Calculations on monoclinic V6C3N2 (space group C2/m) with PBEsol+DMFT yield an electronic heat capacity coefficient γ of 20.13 mJ/(mol K²).
Calculations on trigonal VWSe3Te (space group P3m1) with PBEsol+DMFT yield an electronic heat capacity coefficient γ of 20.892 mJ/(mol K²).
With PBEsol+DMFT, we obtain for the (001) surface of ErTiGe (space group P4/nmm) (7.6 Å film) an electronic heat capacity coefficient γ of 7.383 mJ/(mol K²).
Calculations on monoclinic Ta2TiGeSi5 (space group C2) with PBEsol+DMFT yield an electronic heat capacity coefficient γ of 5.157 mJ/(mol K²).
Calculations on MgRuGa (space group Cmcm) with PBEsol+DMFT yield an electronic heat capacity coefficient γ of 2.955 mJ/(mol K²).
Calculations on tetragonal WNi2Au (space group P4/mmm) with PBEsol+DMFT yield an electronic heat capacity coefficient γ of 6.344 mJ/(mol K²).
Calculations on trigonal NbTi3CN3 (space group P3m1) with PBEsol+DMFT yield an electronic heat capacity coefficient γ of 18.576 mJ/(mol K²).
Calculations on monoclinic Ir4Co4Si3Ge (space group Pm) with PBEsol+DMFT yield an electronic heat capacity coefficient γ of 40.76 mJ/(mol K²).
With PBEsol+DMFT, we obtain for orthorhombic Cr2N (space group Pbcn) an electronic heat capacity coefficient γ of 14.733 mJ/(mol K²).
With PBEsol+DMFT, we obtain for cubic TiTaNbIr (space group F-43m) an electronic heat capacity coefficient γ of 7.888 mJ/(mol K²).
Calculations on Ti4NiZn (space group P4/mmm) with PBEsol+DMFT yield an electronic heat capacity coefficient γ of 12.738 mJ/(mol K²).
Calculations on tetragonal Ti2Ru (space group P4/mmm) with PBEsol+DMFT yield an electronic heat capacity coefficient γ of 8.388 mJ/(mol K²).
With PBEsol+DMFT, we obtain for tetragonal Mo2B (space group I4/mcm) (-1.5% biaxial strain in the (100) plane) an electronic heat capacity coefficient γ of 5.616 mJ/(mol K²). As measured, unstrained Mo2B (I4/mcm) has a Sommerfeld coefficient of 8.52 mJ/(mol K²).
With PBEsol+DMFT, we obtain for trigonal NbSeS (space group P3m1) ((1,1) superlattice) an electronic heat capacity coefficient γ of 5.187 mJ/(mol K²).
Calculations on tetragonal Ti2MoCo (space group P4/mmm) with PBEsol+DMFT yield an electronic heat capacity coefficient γ of 12.504 mJ/(mol K²).
With PBEsol+DMFT, we obtain for orthorhombic Ti2Mg3Al3 (space group Pmmm) an electronic heat capacity coefficient γ of 12.512 mJ/(mol K²).